DFT results

| Formula | Symmetry | Functional | Remark | Result |
|---|---|---|---|---|
| hexagonal TaCo6Si6 | P6/mmm | DFT (PBEsol) | - | conventional cell volume (Z = 1) 148.8 Å³ |
| orthorhombic Fe5Ga3 | Cmmm | PET-OMat-S (machine-learned potential) | doubtful: it relaxed to a cell whose proportions differ from the given one's by over 8% | conventional cell volume 198.1 Å³; number of atoms in the cell 16 |
| orthorhombic RbLiCoO3 | Cmcm | r2SCAN+U | - | conventional cell volume (24 atoms) 299.3 Å³; volume per atom 12.47 Å³ |
| hexagonal niobium(IV) carbide | P63/mmc | DFT-LDA | - | conventional cell volume 44.08 Å³; number of formula units Z 2; volume per atom 11.02 Å³ |
| cubic bismuth tribromide | P213 | DFT (PBE) | - | conventional cell volume 644.8 Å³; number of formula units Z 4 |
| trigonal GeSSe | P-3m1 | DFT-LDA | - | conventional cell volume (6 atoms) 121.6 Å³ |
| Ba2CrSbO6 | P-6m2 | r2SCAN+rVV10 | - | conventional cell volume (Z = 2) 278.8 Å³; volume per atom 13.94 Å³ |
| rhombohedral Ta5Si | R-3m | MACE-MPA-0 (machine-learned potential) | - | conventional cell volume (hexagonal axes) 317.8 Å³; number of formula units Z 3; volume per atom 17.66 Å³ |
| RhAsS | Pca21 | r2SCAN meta-GGA | - | conventional cell volume (12 atoms) 196.0 Å³ |
| columbite-type stannic oxide | - | DFT (PBEsol) | - | conventional cell volume 143.2 Å³; number of formula units Z 4 |
| tetragonal La8Sn5Te | I-4 | r2SCAN meta-GGA | - | conventional cell volume 945.3 Å³; number of atoms in the cell 28; volume per atom 33.76 Å³ |
| CrTiO3 | P1 | r2SCAN+U | - | conventional cell volume 102.5 Å³; number of atoms in the cell 10 |
| trigonal Ba3PuSb2O9 | P-3m1 | r2SCAN meta-GGA | - | conventional cell volume (Z = 1) 235.7 Å³; volume per atom 15.71 Å³ |
| LuYSc2O6 | P4/mmm | MACE-MPA-0 (machine-learned potential) | - | conventional cell volume (10 atoms) 128.2 Å³ |
| hexagonal gallium(II) selenide | P-6m2 | PBE+D3(BJ) | - | conventional cell volume (Z = 4) 195.4 Å³ |
| tetragonal Ba2SrFeO6 | I4/m | DFT (PBEsol) | - | conventional cell volume 290.9 Å³; number of atoms in the cell 20; volume per atom 14.54 Å³ |
| C15H23NO5 | P1 | r2SCAN+rVV10 | - | conventional cell volume 360.8 Å³; number of atoms in the cell 44 |
| cubic ZrNH | F-43m | DFT (PBEsol) | - | conventional cell volume (12 atoms) 123.2 Å³ |
| tetragonal HfAg | P4/nmm | vdW-DF2 | - | conventional cell volume 84.43 Å³; number of formula units Z 2 |
| beryllonite (NaBePO4) | P21/c | PBE+D3 | - | conventional cell volume 901.3 Å³; number of formula units Z 12; volume per atom 10.73 Å³ |
| monoclinic C5H8Cl8V2O5 | P21/c | r2SCAN+D3(BJ) | - | conventional cell volume (112 atoms) 1679 Å³ |
| orthorhombic Hg2SnSiP4 | Aem2 | rVV10 | - | conventional cell volume 784.5 Å³; number of formula units Z 4 |
| monoclinic CaLaCrO4F3 | Cc | r2SCAN meta-GGA | - | conventional cell volume (40 atoms) 554.8 Å³ |
| triclinic Li2Sb2SeS3 | P1 | DFT (PBEsol) | - | conventional cell volume 164.8 Å³; number of formula units Z 1 |